Calculated properties

Within r2SCAN meta-GGA, the (001) facet of orthorhombic manganese cobalt aluminum boride Mn₂CoAl₂B₂ (space group Cmmm, #65) (Mn₂Co termination above Al₂B₂) is found to have an electron work function of 4.00 eV.
monoclinic Ti₂PtCu intermetallic (space group P2₁/m, #11) was studied in r2SCAN meta-GGA, where its shear modulus equals 60.8 GPa, its Young's modulus equals 162 GPa, its transverse contraction ratio equals 0.33, its ρ_calc equals 9.93 g/cm³, its bulk modulus equals 161 GPa and its universal anisotropy index (5G_V/G_R + K_V/K_R − 6) equals 0.55.
Within r2SCAN meta-GGA, Mg2Co3Sn (space group R-3m) is found to have a B_0 of 104 GPa.
Within r2SCAN+rVV10, a random solid solution of AgInₓGa₁₋ₓTe₂ (x = 0.25) (space group I-42d, #122) is found to have a V/N of 30.9 Å^3/atom.
Within r2SCAN meta-GGA, cubic NbNiGa intermetallic (space group F-43m, #216) is found to have a second-order elastic constant C11 of 290 GPa, a second-order elastic constant C12 of 112 GPa and a second-order elastic constant C44 of 95.7 GPa.
Lu2ZnIn (space group P4/mmm) was studied in SOGGA, where its V/N equals 21.9 Å^3/atom.
Within r2SCAN meta-GGA, monoclinic Ba₄La₂O₁₂RuSb (space group C2/m, #12) (temperature: 300 K) is found to have a lattice thermal conductivity of 1.5 W/(m·K), an isotopically pure κ_ph of 1.5 W/(m·K), a polycrystalline lattice thermal conductivity (100 nm grain size) of 1.4 W/(m·K), a lattice thermal diffusivity α_L of 0.67 mm²/s, a constant-volume heat capacity of 2.18 MJ/(m³ K) and a heat-capacity-weighted anharmonic phonon linewidth as a percentage of frequency of 4.4.
Within r2SCAN+rVV10, (Al₂O₃)₀.₃₀₅(HfO₂)₀.₄₇₃(Nb₂O₅)₀.₂₂₁ glass (remark: a learned potential made the glass) is found to have a harmonic c_V at 100 K of 0.155 J/(g K), a harmonic c_V at 150 K of 0.244 J/(g K), a harmonic c_V at 200 K of 0.318 J/(g K), a harmonic c_V at 250 K of 0.375 J/(g K), a harmonic c_V at 300 K of 0.419 J/(g K) and a harmonic c_V at 400 K of 0.478 J/(g K).
Mn2BN (space group P63/mmc) (double counting: fixed, bands: pbesol, kelvin: 600) was studied in PBEsol+DMFT at 600 K with a fixed double counting, paramagnetic, where its charge gap of the paramagnetic DMFT solution equals 0.0 eV, its m*/m_DFT from DMFT equals 1.83, its Sommerfeld coefficient γ per formula unit from DMFT equals 14.8 mJ/(mol K²), its local magnetic moment at long times in dynamical mean-field theory equals 0.68 μB and its highest DMFT-calculated instantaneous local moment along the quantization axis equals 2.10 μB.
orthorhombic GaLaOS₂ (space group Pca2₁, #29) was studied in r2SCAN meta-GGA, where its mean Bader effective charge Q_B of La equals 2.10 e, its mean Bader effective charge Q_B of Ga equals 1.31 e, its mean Bader effective charge Q_B of O equals -1.34 e and its mean Bader effective charge Q_B of S equals -1.03 e.
rhombohedral barium nickel oxide Ba₆Ni₅O₁₅ (space group R32, #155) was studied in r2SCAN+U, where its mean Bader effective charge Q_B of Ba equals 1.60 e, its mean Bader effective charge Q_B of Ni equals 1.44 e and its mean Bader effective charge Q_B of O equals -1.12 e.
Si₄₉C₄₀N₁₁ glass (at.%, ρ = 2.613 g/cm³) was studied in r2SCAN+rVV10 (remark: a learned potential made the glass; the glass is under strong stress; this method failed its lab check; its conductivities tend to be low), where its κ_AF(300 K) equals 1.27 W/(m·K) and its thermal diffusivity at 300 K equals 0.637 mm²/s.
Within r2SCAN meta-GGA, NaVO2F2 (space group P21) (at 300 K) is found to have a lattice thermal conductivity along the a axis within a single 100 nm grain of 1.8 W/(m·K), an intragrain lattice thermal conductivity along b for a grain size of 100 nm of 3.8 W/(m·K) and a lattice thermal conductivity along the c axis within a single 100 nm grain of 1.4 W/(m·K).
Within r2SCAN meta-GGA, V2WRh9 (space group R-3m) is found to have a first-neighbor distance r(V–Rh) of 2.60 Å, a d_NN(Rh–Rh) of 2.66 Å and a first-neighbor distance r(W–Rh) of 2.67 Å.
Within r2SCAN+rVV10, triclinic chromium niobium selenide CrNb₂Se₆ (space group P-1, #2) is found to have a second-order elastic constant C24 of 5.1 GPa, a second-order elastic constant C25 of 0.1 GPa, a second-order elastic constant C26 of 0.2 GPa, a second-order elastic constant C34 of 22.4 GPa, a second-order elastic constant C35 of 0.9 GPa and a second-order elastic constant C36 of 0.8 GPa.
orthorhombic rubidium beryllium selenide Rb₂BeSe₂ (space group Ibam, #72) was studied in r2SCAN+rVV10, where its m_e* equals 0.28 m_0.
Within r2SCAN meta-GGA, the (31-3) facet of monoclinic nickel silicide Ni₅Si₃ (space group C2/c, #15) (non-spin-polarized) is found to have a surface energy σ of 2.01 J m⁻².
tetragonal LaIn₈ intermetallic (space group I4/mmm, #139) was studied in r2SCAN meta-GGA, where its plasma energy equals 5.34 eV, its Fermi velocity v_F (rms) equals 7.26 ×10⁵ m/s, its resistivity–mean free path product (ρλ) equals 13.8 ×10⁻¹⁶ Ω m², its minimum plasma frequency equals 5.16 eV, its maximum plasma energy ħω_p equals 5.68 eV and its product of bulk resistivity and mean free path (ρ_0λ) along the optimal axis equals 12.1 ×10⁻¹⁶ Ω m².
orthorhombic potassium lithium gallium antimonide K₂LiGaSb₂ (space group Ibam, #72) was studied in r2SCAN+rVV10, where its V/N equals 29.5 Å^3/atom.
Within r2SCAN+rVV10, amorphous Si68N32 at 2.447 g/cm³ (remark: a learned potential made the glass) is found to have an amorphous limit of thermal conductivity (Cahill–Pohl) at 300 K of 1.2 W/(m·K), a κ_min (Cahill-Pohl, high-T limit) of 1.6 W/(m·K), a v_L of 8.32 km/s and a shear wave velocity of 5.01 km/s.
Al on Zr's site in monoclinic ZrO2 (space group P21/c) (in the growth that favours it most) was studied in r2SCAN with HSE06 band edges, where its formation energy ΔE_f with the Fermi level at the center of the bandgap equals 1.25 eV.
Within r2SCAN+U+rVV10, orthorhombic vanadium tetrafluoride (space group Pnnm, #58) is found to have a calculated direct gap E_g^dir of 1.57 eV.
Within DFT-LDA, trigonal Fe₂Pt₇ intermetallic (space group P-31m, #162) is found to have a net magnetic moment μ of 0.90 Bohr magnetons per atom.
Within HSE06 hybrid DFT, tetragonal cesium hydrosulfide (space group I4/m, #87) is found to have a calculated bandgap of 4.56 eV.